Calculated properties

crystal  space group  theory  unit cell volume (Z = 2) [Å³]
Ce₄NiOS₆  #186  r²SCAN  500.4